{"compound": "LaYSc", "space_group": "I4mm", "method": "r2SCAN", "volume per atom [Å^3/atom]": 32}
{"compound": "NaY2Zn8In", "space_group": "Pmm2", "system": "+1.6% uniaxial strain along [001]", "method": "CHGNet 0.3.0 (machine-learned potential)", "strain energy [meV atom⁻¹]": 0.439, "axial stress under uniaxial loading (tensile positive) [GPa]": 0.448}